Compound, Theory, Remark, Result
SmRh(111) [Pm-3m]/Pd3Sn(111) [Pm-3m], r2SCAN+rVV10, -, work of separation per unit area 2.79 J/m2; shortest distance across the interface 2.67 Å; contact potential across the interface -0.95 eV
F-43m CdTe(100) on I41/a HfGeO4(001), r2SCAN+rVV10, -, work of separation per unit area 0.444 J/m2; shortest distance across the interface 2.41 Å; potential step due to the interface dipole 0.125 eV
Fddd RuGa2(010) on Pnma Ca2Ge(100), r2SCAN+rVV10, -, work of separation per unit area 1.99 J/m2; shortest distance across the interface 2.61 Å; potential step due to the interface dipole 2.89 eV
PtSb(10-10) [P63/mmc]/GeS(100) [Pnma], r2SCAN+rVV10, this method failed a lab check: work of separation, work of separation per unit area 0.42 J/m2
"Pd4Se(001) [P-421c]/Pd4S(001) [P-421c], fit 3", r2SCAN+rVV10, -, work of separation per unit area 3.45 J/m2; shortest distance across the interface 2.64 Å; contact potential across the interface -0.0184 eV
ZnSe(100) [F-43m]/HfO2(001) [P42/nmc], r2SCAN+rVV10, -, work of separation per unit area 0.439 J/m2; shortest distance across the interface 2.04 Å; potential step due to the interface dipole 0.444 eV
I41/amd YSi2(001) on F-43m GaP(110), r2SCAN+rVV10, this method failed a lab check: work of separation, work of separation per unit area 1.11 J/m2
As2O5(100) [P212121]/ZnGa2Te4(100) [I-4], r2SCAN+rVV10, -, work of separation per unit area 1.21 J/m2; shortest distance across the interface 1.86 Å; potential step due to the interface dipole 0.514 eV
LaNi2(100) [Fd-3m]/BaPd(010) [Cmcm], r2SCAN+rVV10, -, work of separation per unit area 1.20 J/m2; shortest distance across the interface 2.48 Å; contact potential across the interface 1.22 eV
LaS(100) [Fm-3m]/GaAs(110) [F-43m], r2SCAN+rVV10, this method failed a lab check: work of separation, work of separation per unit area 1.17 J/m2
Fm-3m AgCl(100) on F-43m InAs(100), r2SCAN+rVV10, -, work of separation per unit area 0.78 J/m2; shortest distance across the interface 2.51 Å; potential step due to the interface dipole 0.23 eV
P4/mmm MnPt(110) on Fm-3m NiSi2(110), r2SCAN+rVV10, -, work of separation per unit area 3.39 J/m2; shortest distance across the interface 2.38 Å; contact potential across the interface 0.01 eV
TaTe2(20-1) [C2/m]/LaInO3(110) [Pnma], r2SCAN+rVV10, this method failed a lab check: work of separation, work of separation per unit area 0.44 J/m2
Pnnm RuP2(101) on Pnma Mg2SiO4(101), r2SCAN+rVV10, -, work of separation per unit area 1.27 J/m2; shortest distance across the interface 1.71 Å; potential step due to the interface dipole 1.73 eV
Ta(110)/BaWO4(001), r2SCAN+rVV10, this method failed its lab check, interface separation energy 1.69 J/m2; metal–substrate work of adhesion W_a (not exceeding 2σ_metal) 1.69 J/m2; contact angle 114 °
Bi2Al4O9(010) [Pbam]/BiOF(001) [P4/nmm], r2SCAN+rVV10, -, work of separation per unit area 0.21 J/m2; shortest distance across the interface 2.64 Å; potential step due to the interface dipole 0.00 eV
Tl(10-11) [P63/mmc]/MoGe2(001) [Pnma], r2SCAN+rVV10, -, work of separation per unit area 1.91 J/m2; shortest distance across the interface 2.88 Å; contact potential across the interface -0.64 eV
Co2MnSi(110) [Fm-3m]/Ge(110) [Fd-3m], r2SCAN+rVV10, this method failed a lab check: work of separation, work of separation per unit area 2.89 J/m2
LiBr(110) [Fm-3m]/Sr2PdO3(001) [Immm], r2SCAN+rVV10, -, work of separation per unit area 0.672 J/m2; shortest distance across the interface 1.86 Å; potential step due to the interface dipole 3.04 eV
Mg(0001) [P63/mmc]/CaGa4O7(100) [C2/c], r2SCAN+rVV10, this method failed a lab check: work of separation, work of separation per unit area 1.82 J/m2
Ni(001)/N-terminated tungsten carbide-type TaN(0001), r2SCAN+rVV10, -, interface separation energy 4.19 J/m2; metal–substrate work of adhesion W_a (not exceeding 2σ_metal) 4.19 J/m2; contact angle 64 °; vertical distance across the interface 1.60 Å
Tl(0001)/Y2Si2O7(111), r2SCAN+rVV10, this method failed a lab check: a work of adhesion's change between two substrates, interface separation energy 0.48 J/m2; metal–substrate work of adhesion W_a (not exceeding 2σ_metal) 0.48 J/m2; contact angle 89 °
R-3 CaPdF6(01-12) on Cmcm Ta3N5(110), r2SCAN+rVV10, -, work of separation per unit area 1.04 J/m2; shortest distance across the interface 1.98 Å; potential step due to the interface dipole 0.340 eV
"Cu2CdSnS4(001) [I-42m]/GaAs(110) [F-43m], fit 2", r2SCAN+rVV10, -, work of separation per unit area 0.418 J/m2; shortest distance across the interface 2.43 Å